Simulation summary

Compound, Space group, System, Functional, Remark, Highest zone-center phonon [cm⁻¹]
FeAu, P4/nmm, -, DFT-PBEsol, without LO-TO splitting, 244
GaAl4PAs4, Imm2, at 3 GPa, DFT-PBEsol, without LO-TO splitting, 445